Compound & Symmetry & Theory & Remark & Result \\
\hline
Ag5SnSb & P4/mmm & PET-OMat-S (machine-learned potential) & doubtful: it relaxed to a cell whose proportions differ from the given one's by over 8% & unit-cell volume 149.9 Å³; number of atoms in the cell 7; volume per atom 21.42 Å³ \\
RhCuSe$_2$ & R-3m & DFT-PBEsol & - & unit-cell volume (hexagonal axes, 12 atoms) 198.6 Å³ \\
HfPdNiAl & P63mc & DFT (LDA) & - & unit-cell volume (Z = 2) 119.3 Å³; volume per atom 14.92 Å³ \\
RuRhAs2 & Pmc21 & hybrid DFT (HSE06) & - & unit-cell volume (8 atoms) 120.6 Å³; volume per atom 15.08 Å³ \\
NiCo2CuSn4 & C2/m & hybrid DFT (HSE06) & - & unit-cell volume 273.4 Å³; number of formula units Z 2 \\
Ti2O3F & Imm2 & DFT (r2SCAN) & - & unit-cell volume (12 atoms) 144.1 Å³; volume per atom 12.01 Å³ \\
La$_2$RbCsO$_4$ & P-6m2 & PET-OMat-S+D3(BJ) (machine-learned potential) & - & unit-cell volume 162.0 Å³; number of formula units Z 1 \\
SnGeBi$_2$Te$_5$ & P1 & PW91 & - & unit-cell volume (9 atoms) 313.4 Å³; volume per atom 34.82 Å³ \\
garnet-type Al$_2$Co$_3$Si$_3$O$_{12}$ & - & PBE0 & - & unit-cell volume (Z = 8) 1501 Å³ \\
MoIr & R-3m & rSCAN & - & unit-cell volume (hexagonal axes) 89.17 Å³; number of atoms in the cell 6 \\
Sc6FeTe2 & P-62m & DFT (r2SCAN) & - & unit-cell volume (Z = 1) 198.4 Å³; volume per atom 22.04 Å³ \\
GaAlCd$_2$Y$_6$S$_{14}$ & P3 & DFT-PBEsol & - & unit-cell volume 490.7 Å³; number of formula units Z 1 \\